DFT results

Crystal & Symmetry & Case & Functional & Remark & Result \\
\hline
orthorhombic BaSrMgAsP & Cmc2$_{1}$ & free holes & r²SCAN+SOC & - & max. power factor/τ (T = 300 K) 7.2 ×10¹⁰ W/(m K² s); max. power factor/τ (T = 600 K) 21 ×10¹⁰ W/(m K² s); max. power factor/τ (T = 900 K) 32 ×10¹⁰ W/(m K² s) \\
tetragonal BaCo$_{2}$Sn$_{2}$ & I4/mmm & lattice parameters set to BaIr$_{2}$Sn$_{2}$ values & r²SCAN+rVV10 & - & DOS near E$_{F}$ (about ±0.2 eV) 0.742 states/eV per atom; spin polarization P close to the Fermi level -25.37 %; highest spin moment of any atom 1.660 μ_B \\
monoclinic Mg$_{2}$V$_{3}$O$_{8}$ & C2/m & - & r²SCAN+U & - & root-mean-square displacement of Mg along one axis at 0 K 0.053 Å; root-mean-square displacement of V along one axis at 0 K 0.039 Å; root-mean-square displacement of O along one axis at 0 K 0.054 Å \\
orthorhombic Ga$_{2}$Al$_{2}$P$_{3}$Sb & Amm2 & - & PBEsol+D3(BJ) & - & computed minimum vertical band gap 0.155 eV \\
α-Ge$_{3}$N$_{4}$ & - & N-on-Ge antisite defect, 6c site (0.08, 0.51, 0), in equilibrium with the host's decomposition products & r²SCAN with HSE06 band edges & further charges may be stable & formation energy at the VBM for charge state +1 6.60 eV; formation energy at the VBM for charge state 0 7.41 eV; formation energy at the VBM for charge state -1 9.88 eV \\
MgZn2P2 & P-3m1 & holes & HSE06+SOC & - & max. power factor/τ (T = 300 K) 13 ×10¹⁰ W/(m K² s); max. power factor/τ (T = 600 K) 31 ×10¹⁰ W/(m K² s); max. power factor/τ (T = 900 K) 55 ×10¹⁰ W/(m K² s) \\
monoclinic Ca$_{2}$RhTaO$_{6}$ & P2$_{1}$/c & free holes & HSE06+SOC & - & thermopower at 600 K for a doping level of 1e+18 cm⁻³ 804 μV/K; thermopower at 600 K for a doping level of 1e+19 cm⁻³ 606 μV/K; thermopower at 600 K for a doping level of 1e+20 cm⁻³ 408 μV/K; thermopower at 600 K for a doping level of 1e+21 cm⁻³ 215 μV/K \\
cubic PdZrF$_{6}$ & Fm-3m & - & DFT-r2SCAN & - & d$_{NN}$(Zr–F) 2.01 Å; d$_{NN}$(Pd–F) 2.16 Å \\
monoclinic Pt$_{2}$TiS$_{6}$ & C2/m & - & r²SCAN+rVV10 shifted to the HSE06 gap & - & index of refraction along b at a wavelength of 589 nm 2.84; refractive index n at 13° from [100] (λ = 589 nm) 3.49; n(589 nm) at 39° from c 4.63 \\
WC(10-11)/Nb$_{2}$GaC(0001) junction & - & - & r²SCAN+rVV10 & - & ideal work of separation 5.45 J/m²; shortest interatomic distance across the interface 2.33 Å; work function of the film minus that of the substrate -0.51 eV \\
monoclinic C$_{16}$H$_{8}$F$_{6}$ & C2/c & - & r²SCAN+rVV10 & - & formation energy relative to the convex hull 319 meV atom⁻¹; cohesive energy per atom 5.29 eV per atom; volumetric mass density 1.71 g/cc \\
P63/mmc BN(0001) on Pnma Ca2Si(100) & - & - & r²SCAN+rVV10 with HSE06 band edges & - & VBO (film − the substrate) -4.88 eV; CBO (film − the substrate) -0.04 eV \\
tetragonal Mg$_{3}$Pd$_{2}$Cu & P4/mmm & - & DFT-r2SCAN & - & volume-normalised absorption cross-section of a small spherical particle in water over 400–700 nm 26 μm²/μm³; volume-normalised absorption cross-section of a small spherical particle in water over 700–1350 nm 2.1 μm²/μm³ \\
tetragonal Ag$_{4}$ZrF$_{10}$ & I4/m & - & DFT-r2SCAN & has imaginary modes; without LO-TO splitting & maximum zone-center phonon frequency (no LO-TO splitting) 517 cm-1 \\
rhombohedral KYSTe & R3m & - & DFT-PBEsol & - & lowest optical phonon frequency at Γ (imaginary shown as negative) 97.91 cm-1; relative permittivity ε$_{r}$ (electronic contribution, averaged over directions) 6.339; mean long-wavelength refractive index 2.518; extraordinary minus ordinary refractive index -0.497 \\
monoclinic La$_{2}$WMoSb$_{2}$O$_{12}$ & P2$_{1}$ & - & DFT-r2SCAN & - & magnetic moment 0.0 μB per atom \\